First-principles data

Formula & Symmetry & Theory & Result \\
\hline
Nb2MoRu & P4/mmm & SCAN+rVV10 & cell volume 64.16 Å³; number of atoms in the cell 4 \\
Ni2GeSi & P21 & MACE-MPA-0 (machine-learned potential) & volume of the conventional unit cell 96.80 Å³; number of formula units Z 2 \\